First-principles data

We ran r²SCAN+rVV10 on CoTlS2 (R-3m) and found that its conventional cell volume (hexagonal axes, 12 atoms) is 236.3 Å³ and its volume per atom is 19.69 Å³.
When MgZn2O3 (P3m1) is calculated with PET-OMat-S (machine-learned potential), the conventional cell volume (Z = 2) is 148.2 Å³.
We ran BLYP on Sn2CuIn (P4/mmm) and found that its conventional cell volume is 104.3 Å³ and its number of atoms in the cell is 4.
We ran r²SCAN+rVV10 on In2HgTe2 (C2/m) and found that its conventional cell volume is 361.3 Å³ and its number of formula units Z is 2.
We ran r2SCAN meta-GGA on Tl2CO3 (P63/mcm) and found that its conventional cell volume is 199.8 Å³ and its number of atoms in the cell is 12.
We ran r²SCAN+U on RuPaNi2O8 (Cmmm) and found that its conventional cell volume is 273.1 Å³, its number of atoms in the cell is 24 and its volume per atom is 11.38 Å³.
We ran r2SCAN meta-GGA on MoNb6Ti2Hf (R-3m) and found that its conventional cell volume (hexagonal axes, 30 atoms) is 535.2 Å³.
When Zr6Ra2N9 (P-31m) is calculated with r2SCAN meta-GGA, the conventional cell volume (17 atoms) is 263.2 Å³ and the volume per atom is 15.48 Å³.